Simulation summary

According to r²SCAN+U, Co2(TeO3)F2 (Pnma) has a magnetic moment per formula unit of 0.00 μB.
According to r2SCAN, USn3 (Pm-3m, #221) has a magnetic moment per formula unit of 0.00 μB.